Calculated properties

When BaIn2Ga2 (space group I4/mmm) is calculated with r²SCAN, the EFG V_zz (Ba) is 4.23 ×10²¹ V/m², the EFG asymmetry parameter η at the Ba site is 0.00, the absolute value of eQV_zz/h at the barium nucleus is 24.1 MHz, the highest NQR transition frequency for Ba is 12.1 MHz, the EFG V_zz (In) is -9.97 ×10²¹ V/m² and the EFG asymmetry parameter η at the In site is 0.00.